tetragonal CaCuN (calcium copper nitride) (space group P4/mmm) / r2SCAN / color coordinate L* 61 / a* coordinate in CIELAB color space 1 / CIE b* 2 / chroma (C*ab) 3
hexagonal VFeB4 (vanadium iron boride) (space group P6/mmm) / r2SCAN / color coordinate L* 81 / a* coordinate in CIELAB color space 1 / CIE b* 7 / chroma (C*ab) 7
cubic ScZrCoCu intermetallic (space group F-43m) / r2SCAN / color coordinate L* 75 / a* coordinate in CIELAB color space 6 / CIE b* 11 / chroma (C*ab) 13
tetragonal Ru5ZnSi4 (ruthenium zinc silicide) (space group P4/mmm) / r2SCAN / color coordinate L* 67 / a* coordinate in CIELAB color space 3 / CIE b* -5 / chroma (C*ab) 6